HSE06 + spin-orbit coupling run on YTaO4 (P21/c), electrons finished: Seebeck coefficient at 600 K (doping 1e+18 per cm³) = -760 μV/K, Seebeck coefficient at 600 K (doping 1e+19 per cm³) = -561 μV/K, Seebeck coefficient at 600 K (doping 1e+20 per cm³) = -363 μV/K, Seebeck coefficient at 600 K (doping 1e+21 per cm³) = -170 μV/K
MACE-MPA-0 (machine-learned potential) run on Ag3NbSe3Te (R3m) finished: volume = 31.5 Å³ per atom
r²SCAN+rVV10 run on KNaNpBr6 (P-31c, No. 163) finished: site moments (Np) = 2.97 μB
r²SCAN+rVV10 run on RbUI6 (C2/m, No. 12) finished: energy above hull = 14 meV/atom, cohesive energy = 3.06 eV/atom, density = 4.88 g/cm³, formation energy with spin-orbit coupling = -1.128 eV/atom
HSE06 + spin-orbit coupling run on B2 ScIr (Pm-3m, No. 221) finished: undoped carriers of each sign (300 K) = 2.9e+20 per cm³, undoped carriers of each sign (600 K) = 3.4e+20 per cm³, undoped carriers of each sign (900 K) = 4.3e+20 per cm³
r²SCAN+rVV10 shifted to the HSE06 gap run on C8H12S2 (Cmce) finished: refractive index at 589 nm (along a) = 2.06, refractive index at 589 nm (along b) = 1.78, refractive index at 589 nm (along c) = 1.76
PBEsol run on ScRu2P2 (I4/mmm, No. 139) finished: lowest optical phonon at the zone centre (negative if imaginary) = 116.2 cm⁻¹, resistivity from phonons at 300 K (in the basal plane) = 26.45 μΩ cm, resistivity from phonons at 300 K (along c) = 12.32 μΩ cm, electron-phonon coupling constant λ = 0.349, electrons' mean free path at 300 K = 8.146 nm
r²SCAN run on SrIn2As2 (R-3m, No. 166), temperature: 300 finished: share of the heat-carrying phonons' scattering that is by four-phonon collisions at 300 K by the Boltzmann equation in r2SCAN = 6.8 %, free path beyond which half of the heat is carried at 300 K by the Boltzmann equation in r2SCAN = 35.5 nm
r²SCAN+rVV10 run on monoclinic Nb2Se(001)/cubic FeNi3(100) interface finished: work of separation = 2.33 J/m², shortest distance across = 2.40 Å, contact potential = -1.13 eV
r²SCAN run on ordered Ta3Ga0.5Al0.5 (R-3, No. 148) finished: states at the Fermi level per eV per atom of its element (Ta 5d) = 1.11, states at the Fermi level per eV per atom of its element (Ga 4s) = 0.037, states at the Fermi level per eV per atom of its element (Ga 4p) = 0.34, states at the Fermi level per eV per atom of its element (Al 3p) = 0.32
HSE06 run on Pr2O2Te (I4/mmm), Mg on Pr's site (remark: further charges may be stable; 4f levels left out) finished: transition level above valence band (0/-1) = 0.25 eV, transition level below conduction band (0/-1) = 2.12 eV
r²SCAN run on K3Ca2BiO6 (C2/m, No. 12) finished: electrons per atom (filled shells, K 3p) = 6.0, band centre from the valence band top (filled shells, K 3p) = -12.03 eV, electrons per atom (filled shells, Bi 6s) = 1.0, band centre from the valence band top (filled shells, Bi 6s) = -7.85 eV, electrons per atom (filled shells, Bi 6p) = 1.2, band centre from the valence band top (filled shells, Bi 6p) = -2.94 eV
r²SCAN run on BaSr14Mg (Amm2, No. 38) finished: elastic constant (C11) = 27.4 GPa, elastic constant (C12) = 3.6 GPa, elastic constant (C13) = 4.6 GPa, elastic constant (C22) = 20.8 GPa, elastic constant (C23) = 11.7 GPa, elastic constant (C33) = 18.9 GPa
r²SCAN run on Hf4AuC2As (P-6m2, No. 187) finished: width of hyperbolic range = 0.05 eV, mean interband ε2 from 800 to 2500 nm = 37
vdW-DF-cx run on B3 AlP (remark: without LO-TO splitting) finished: highest zone-center phonon = 434 cm⁻¹; vs observed: zone-centre TO phonon = 54.5 meV (zincblende)
r²SCAN run on SrIrAl9 (P63/mmc) finished: shear modulus = 34.3 GPa, Young's modulus = 90.1 GPa, Poisson ratio = 0.32, density = 4.25 g/cm³, hydrostatic bulk modulus = 77.9 GPa, universal anisotropy index = 1.5
r²SCAN run on Si-Al-O-N glass (cation ratio Si:Al = 73:27, N/(N+O) = 0.55) (remark: a learned potential made the glass) finished: static dielectric constant = 7.77
r²SCAN run on FeNi7 (Fm-3m, No. 225) finished: magnetic moment = 1.00 μB per atom
r²SCAN run on Pa2VF11 (C2/c, No. 15) finished: electrons per atom (filled shells, Pa 6d) = 1.1, band centre from the Fermi level (filled shells, Pa 6d) = -7.31 eV, electrons per atom (filled shells, Pa 5f) = 1.5, band centre from the Fermi level (filled shells, Pa 5f) = -3.62 eV, electrons per atom (filled shells, V 3d) = 3.2, band centre from the Fermi level (filled shells, V 3d) = -1.42 eV
r²SCAN+rVV10 run on PbCl2-type BaBrCl (Pnma, No. 62) finished: electron mass (along b) = 0.61 m_e, electron mass (along a) = 0.62 m_e, electron mass (along c) = 0.66 m_e
PBEsol run on Zr2Ni3Ga (P63/mmc, No. 194) finished: volume = 14.1 Å³ per atom
r²SCAN run on CeIrGeH (P-6m2) finished: resistivity times mean free path along worst axis = 42.9 ×10⁻¹⁶ Ω m²
DD-RSH-CAM run on inverse spinel Mg2SnO4 (Imma, No. 74), lithium substituting for magnesium, 4e site (0, 0.25, 0.64) (remark: further charges may be stable) finished: transition level above valence band (0/-1) = 2.41 eV, transition level below conduction band (0/-1) = 3.80 eV
r²SCAN+rVV10 run on PbSc4S3 (I4/mmm, No. 139) finished: formation energy = -1.64 eV per atom